GGA-PBE predicts that WSiC2 in P-4m2 has a unit-cell volume of 47.76 Å³ and a number of formula units Z of 1.
r2SCAN meta-GGA gives tetragonal Hg2MgTe5Zn2 in I-4m2 a unit-cell volume of 645.7 Å³, a number of formula units Z of 2 and a volume per atom of 32.29 Å³.